Calculated properties

At the DFT-HSE06 level, the Te 3d5/2 XPS peak of SnGe7Te8 in No. 160 shows a core-electron binding energy (CEBE) measured from the VB top of 569.85 eV. According to DFT-r2SCAN, Li2CaSn in Fm-3m has an E_form of -0.58 eV atom⁻¹. At the r2SCAN+U level, AgVF5 in No. 15 shows an average volume of silver atoms by Bader partitioning of 19.9 Å^3, an average volume of vanadium atoms by Bader partitioning of 6.6 Å^3 and an average volume of fluorine atoms by Bader partitioning of 15.0 Å^3. At the DFT-r2SCAN level, Ca3Ga2Si2 in No. 71 shows a volume per atom of 23.5 Å³/atom. According to DFT-r2SCAN, Na2CdSiSeS3 in No. 36 has a volume per atom of 21.7 Å³/atom. At the DFT-PBEsol level, Ge2Pb7C in No. 160 (remark: without LO-TO splitting) shows a maximum zone-center phonon frequency (no LO-TO splitting) of 426 1/cm. At the DFT-r2SCAN level, Sc2HfZr4 in No. 160 shows an average volume of scandium atoms by Bader partitioning of 15.6 Å^3, an average volume of hafnium atoms by Bader partitioning of 24.1 Å^3 and an average volume of zirconium atoms by Bader partitioning of 27.3 Å^3. At the PET-OMAD-S (machine-learned potential) level, La2CaSnO6 in R-3 shows a volume per atom of 14.6 Å³/atom. According to DFT-r2SCAN, La2Rh2In in P4/mbm has a density of states at the Fermi level of 0.56 per eV per atom. As measured, Cs2ZrCl6 (Fm-3m) has a density of 3.33 g/cm³ (cubic). At the r2SCAN+rVV10 level, vacancy-ordered double perovskite Cs2ZrCl6 shows an energy above hull (E_hull) of 0.0 meV/atom, a cohesive energy of the solid of 4.11 eV atom⁻¹ and a density of 3.45 g/cc. According to DFT-r2SCAN, BaPd4In6 in No. 187 has a real dielectric function ε1(633 nm) of -13 and an absorptive part ε2 of the complex permittivity for 633 nm light of 14. According to DFT-r2SCAN, HfTa2O7 in No. 52 has a modulus of rigidity of 72 GPa and a Young's modulus (Y) of 187 GPa. At the PBEsol+DMFT level, Mg4CuO5 in No. 87 shows a largest paramagnetic-state d-shell local moment at long times of 0.931 μ_B and a largest instantaneous d-shell moment m_inst of 0.966 μ_B. At the DFT-r2SCAN level, Nb3CrMn2 in No. 123 shows an abs(CQ) for Mn of 5.03 MHz and a highest Mn NQR frequency of 1.51 MHz. At the DFT-r2SCAN level, the Nd3CuSnS7(10-10) surface in No. 173 (a half-occupied layer of Cu termination above S) shows a surface energy per unit area of 0.68 J/m2. At the HSEsol level, MgTe3 in No. 63 shows a density of 5.34 g/cc and an energy relative to the most stable decomposition products of 213 meV/atom. According to DFT-r2SCAN, K3MnSc2S6 in No. 12 has a hole mass along the a-axis of 3.4 mₑ and an effective hole mass parallel to b of 16 mₑ. At the DFT-r2SCAN level, PbFCl-type PrOCl in P4/nmm shows an electron Fröhlich coupling constant of 2.24, a polaron binding energy E_pol (electron) of 101 meV, a conduction-band polaron mass of 0.80 mₑ and an effective LO phonon energy ħω_LO of 44 meV. At the r2SCAN+U level, CuTiTeO6 in C2/c shows a magnetic moment per atom of 0.00 μB/atom. At the DFT-PBEsol level, ZrRuAl in No. 189 shows a c33 of 206.7 GPa, a c44 of 74.87 GPa, a Poisson's ratio (Voigt–Reuss–Hill average) of 0.345, a polycrystalline longitudinal sound velocity of 5.737 km/s, a transverse acoustic velocity vT in polycrystalline form of 2.794 km/s and a Debye temperature (elastic) of 365.9 K. At the DFT-r2SCAN level, V7Fe17Ga4Al4 in I4mm shows a modulus of rigidity of 74 GPa and a Young's modulus (Y) of 187 GPa. According to SevenNet-l3i5 (machine-learned potential), Pt substituting for Hg (Pt_Hg) in stannite Cu2HgGeS4 (1 in 4) has a ΔE_sub of 0.85 eV. According to DFT-r2SCAN, amorphous SiO2/largely crystalline HfO2 with an oxide layer of 75% Ti and 25% Nb (remark: a learned potential made the glass) has a threshold voltage shift of -0.107 V, an added thickness of 2.703 Å and an energy per cation with respect to the bulk crystalline oxide of 0.129 eV. At the r2SCAN+rVV10 level, BaTeCl6 in No. 12 shows an energy above hull (E_hull) of 66 meV/atom, a cohesive energy of the solid of 3.15 eV atom⁻¹, a density of 3.51 g/cc and a heat of formation with spin-orbit effects included of -1.565 eV atom⁻¹. At the r2SCAN+U level, a random alloy of LaTi0.625Y0.375O3 in Pnma shows a volume per atom of 13.7 Å³/atom. At the DFT-r2SCAN level, BaCoOS in No. 63 shows a mean on-site force constant Φii of Ba of 83 N/m, a mean on-site force constant Φii of Co of 163 N/m, a mean on-site force constant Φii of O of 120 N/m and a mean on-site force constant Φii of S of 114 N/m. As measured, BeSe (F-43m) has a band gap of 4.0 eV. According to r2SCAN+rVV10, BeSe in No. 129 has a theoretical maximum gap around the Fermi energy of 3.118 eV and a theoretical E_LUMO − E_HOMO of 3.118 eV. At the DFT-r2SCAN level, Ca2Ni4Ge3As in P4mm shows a Drude plasma frequency of 4.63 eV, a root-mean-square Fermi velocity of 4.76 ×10⁵ m/s, a resistivity–mean free path product (ρλ) of 11.6 ×10⁻¹⁶ Ω m², an ωp,min of 4.44 eV, a maximum plasma frequency of 4.72 eV and a resistivity–mean free path product along the best axis of 10.4 ×10⁻¹⁶ Ω m². According to DFT-PBEsol, BaSi4O9 in C2 has a minimum optical phonon frequency ω_min at the Γ point (imaginary modes negative) of 39.50 1/cm, an average electronic part of the relative permittivity of 3.153 and a direction-averaged n(0) of 1.776. At the DFT-HSE06 level, the rhombohedral BS(0001) surface (S termination above B, from the bulk band edges) shows an E_vac − E_CBM of 2.69 eV. At the r2SCAN with HSE06 band edges level, ScPd2Ga on N-terminated diamond(110) (remark: this method failed its lab check) shows an electron injection barrier of 2.42 eV and a hole injection barrier of 2.88 eV. At the DFT-PBEsol level, NbMoCu6 in No. 123 (remark: without LO-TO splitting) shows a maximum zone-center phonon frequency (no LO-TO splitting) of 260 1/cm.